Rb2GdF6 [P-62m] was studied in r2SCAN, where its Gd-5d N(E_F) per eV per Gd atom equals 0.008, its Gd-4f N(E_F) per eV per Gd atom equals 0.70 and its F-2p N(E_F) per eV per F atom equals 1.37.
Within r2SCAN, Zn2Mg2PBr5 [P2_1/m, #11] is found to have a ΔE_f of -1.2 eV per atom.
Within HSE06, SnNiTe [Pca2_1, #29] is found to have a calculated band gap in the presence of spin-orbit coupling of 0.00 eV.
TlScLi2S2Se2 [P1, #1] was studied in PBEsol, where its volume per atom equals 24 A^3/atom.
Within r2SCAN, SrFeSn3 [I4mm] is found to have a reflectance at 450 nm of 55 %, a reflectance at 550 nm of 57 %, a reflectance at 633 nm of 56 % and a reflectance at 650 nm of 55 %.
Within r2SCAN, Cu5Pt6Cr [Immm, #71] is found to have a V_zz(Cr) of 0.23 ×10²¹ V/m².
Within r2SCAN+SOC, SrAs3 [C2/m] (remark: The undoped crystal's own electrons and holes change the coefficient by 10 μV/K or more up to 10²⁰ per cm³ at 300 K, up to 10²⁰ at 600 K and up to 10²⁰ at 900 K, and the second set's often at heavier doping and lower temperature too. Those values, of which some even have their sign reversed, hang on the overlap, and on giving electrons and holes the same relaxation time. r2SCAN can close a real gap) is found to have an intrinsic carrier density at 300 K of 8.4e+19 cm^-3, an intrinsic carrier density at 600 K of 1.1e+20 cm^-3 and an intrinsic carrier density at 900 K of 1.6e+20 cm^-3.
Within r2SCAN+U, Fe2CsF6 [Pnma, #62] is found to have an energy above the convex hull of 0.0 meV per atom and a volumetric mass density of 4.24 g/cm3.
Within r2SCAN, Ga3Ti4 [P6/mmm, #191] is found to have a B_0 of 130 GPa.
Within HSE06, CdMg2TeSe2 [Cmc2_1, #36] is found to have a volume per atom of 29 A^3/atom.
CrAl2S4 [Imma, #74] was studied in r2SCAN, where its NN Al–S separation equals 2.28 Å and its NN Cr–S separation equals 2.42 Å.
CaRbBr2Cl [P4/mbm, #127] was studied in r2SCAN+rVV10, where its elastic tensor component C11 equals 33.4 GPa, its elastic tensor component C12 equals 19.7 GPa, its elastic tensor component C13 equals 17.1 GPa, its elastic tensor component C33 equals 59.3 GPa, its elastic tensor component C44 equals 10.0 GPa and its elastic tensor component C66 equals 18.7 GPa.